Calculated properties

## Cr<sub>3</sub>Co (Pm-3n, no. 223)
r²SCAN results
energy above hull: 252 meV/atom
cohesive energy: 3.54 eV/atom
states at Fermi level: 0.97 per eV per atom
unenhanced Sommerfeld coefficient: 9.16 mJ/(mol K²)
density: 7.60 g/cm³